Within r2SCAN, the lead mercury telluride Pb₂Hg₃Te₅ in No. 119 (same cell size and shape as Cd₂Hg₃Te₅) is found to have a lowest ω_opt(Γ) (< 0 if imaginary) of -39.07 cm^-1.